α-quartz SiO2, O vacancy, in the growth that favours it most
functional: r2SCAN with HSE06 band edges
remark: further charges may be stable
formation energy in the +2 charge state with the Fermi level at the valence band maximum: -3.76 eV
formation energy in the +1 charge state with the Fermi level at the valence band maximum: -0.67 eV
formation energy in the 0 charge state with the Fermi level at the valence band maximum: 1.08 eV

ZrV2Ni4As4 [Pm]
functional: r²SCAN
maximum ρλ over the transport axes: 194 ×10⁻¹⁶ Ω m²

Ca3ZnON2 [P4/mmm]
functional: HSE06 with spin–orbit coupling
n_i(900 K): 2.5e+16 cm^-3

Sc5Ga2Ge2 [Cmce]
functional: r²SCAN
mean Sc Bader volume: 12.3 Å^3
mean Ga Bader volume: 28.2 Å^3
mean Ge Bader volume: 32.1 Å^3

tetragonal CuAgZnGeS4 [I-4]
functional: MS-B86bl
atomic volume: 20 Å^3/atom

ThRu2GeSi [I4mm]
functional: r²SCAN
average QTAIM charge of Th: 1.89 e
average QTAIM charge of Ru: -0.90 e
average QTAIM charge of Ge: -0.33 e
average QTAIM charge of Si: 0.25 e

orthorhombic BaGdCuTe3 [Cmcm]
functional: r2SCAN+rVV10
conduction-band effective mass along a: 0.28 m_e
m_e*[010]: 0.86 m_e
electron mass parallel to the c-axis: 1.2 m_e

monoclinic PbV2O6 [C2/m]
functional: r2SCAN+rVV10
calculated bandgap in the monolayer limit: 2.56 eV
calculated minimum direct band gap of the monolayer: 2.58 eV
calculated E_g (monolayer, with SOC): 2.52 eV

monoclinic SrCoPoO5 [C2/c]
functional: r2SCAN+U shifted to the HSE06 gap
calculated optical absorption onset relative to E_g: 0.39 eV
energy at which direct absorption first reaches 10 per micrometre: 1.94 eV
α_direct at λ = 589 nm: 13 per μm
η_max of an ideal 0.5 μm thick solar cell (direct transitions only): 23.9 %

tetragonal Ca2MgPt4Sn3 [P-4m2]
functional: r²SCAN
electronic density of states at the Fermi level N(E_F): 0.51 per eV per atom

a-Ga–Si–Te (8 at.% Ga, 29 at.% Si and 63 at.% Te)
functional: r2SCAN+rVV10
remark: a learned potential made the glass
harmonic phonon specific heat at 500 K: 0.257 J g⁻¹ K⁻¹
harmonic phonon specific heat at 600 K: 0.260 J g⁻¹ K⁻¹

rhombohedral TlAg2MoCl6 [R-3]
functional: r2SCAN+U+rVV10 shifted to the HSE06 gap
n_⊥c (λ = 589 nm): 2.03
real part of the refractive index for E ∥ c at 589 nm: 2.04

orthorhombic Nb2Ni2Al [Cmmm]
functional: r²SCAN
modulus of the nickel nuclear quadrupole coupling e²Qq/h: 9.50 MHz
highest nuclear quadrupole resonance frequency of nickel: 4.95 MHz
V_zz(Al): 1.68 ×10²¹ V/m²
η of the EFG at Al: 0.50
modulus of the aluminum nuclear quadrupole coupling e²Qq/h: 5.95 MHz
highest nuclear quadrupole resonance frequency of aluminum: 1.71 MHz

InBr3 [R-3], S on Br's site, in the growth that favours it most
functional: r2SCAN+rVV10 with HSE06 band edges
formation energy in the +3 charge state with the Fermi level at the valence band maximum: -0.59 eV
formation energy in the +2 charge state with the Fermi level at the valence band maximum: 0.14 eV
formation energy in the +1 charge state with the Fermi level at the valence band maximum: 0.41 eV
formation energy in the 0 charge state with the Fermi level at the valence band maximum: 1.62 eV
formation energy in the -1 charge state with the Fermi level at the valence band maximum: 3.48 eV

monoclinic C17H17NO [P21]
functional: r2SCAN with spin–orbit coupling
SOC-induced valence-band spin splitting: 0.00 meV
spin splitting of the conduction band: 0.00 meV

wurtzite GaN [P63mc], O on N's site next to interstitial N
functional: HSE
remark: O_N–N_i(-2) has rearranged away from the named sites; shallow levels aren't counted
lowest stable charge state: -2 e

MnCoPt6 [P4/mmm]
functional: r²SCAN
magnetization M: 0.0 Bohr magnetons per atom

monoclinic Cu2VTe3 [C2/m]
functional: r²SCAN
plasma frequency: 1.82 eV
root-mean-square Fermi velocity: 3.17 ×10⁵ m/s
λ × ρ_0: 50.0 ×10⁻¹⁶ Ω m²
smallest principal plasma frequency: 1.34 eV
ω_p,max: 2.41 eV
resistivity × MFP along the best axis: 29.4 ×10⁻¹⁶ Ω m²

hexagonal KNiCl3 [P63cm]
functional: r2SCAN+U
V_zz(K): 0.80 ×10²¹ V/m²
η of the EFG at K: 0.41
modulus of the potassium nuclear quadrupole coupling e²Qq/h: 1.16 MHz
highest nuclear quadrupole resonance frequency of potassium: 0.596 MHz

cubic HfMn [Fd-3m]
functional: PBEsol+DMFT at 600 K with a fixed double counting, paramagnetic
band gap of the paramagnetic state from DMFT: 0.0 eV
mass renormalisation factor within DMFT: 2.40
Sommerfeld parameter γ per f.u. in dynamical mean-field theory (DMFT): 19.1 mJ/(mol K²)
largest instantaneous local magnetic moment along one axis from DMFT: 2.58 Bohr magnetons
max. long-lived local moment m_z (DMFT, PM phase): 1.60 Bohr magnetons

cubic HfMoMn4 [F-43m]
functional: r²SCAN
magnitude of the spin contribution to the manganese magnetic moment in the presence of SOC: 3.10 Bohr magnetons

cubic Au3VTe4 [P-43m]
functional: r2SCAN+rVV10 shifted to the HSE06 gap
α_direct at λ = 589 nm: 43 per μm
η_max of an ideal 0.5 μm thick solar cell (direct transitions only): 17.9 %

Fe3C [P6322], (0001) surface
functional: r²SCAN
work function: 5.1 eV

trigonal K3NaCr2O8 [P-3m1], mobile holes (h⁺)
functional: HSE06 with spin–orbit coupling
thermoelectric power (TEP) at 600 K with doping of 1e+18 per cubic centimetre: 857 uV/K
thermoelectric power (TEP) at 600 K with doping of 1e+19 per cubic centimetre: 659 uV/K
thermoelectric power (TEP) at 600 K with doping of 1e+20 per cubic centimetre: 461 uV/K
thermoelectric power (TEP) at 600 K with doping of 1e+21 per cubic centimetre: 263 uV/K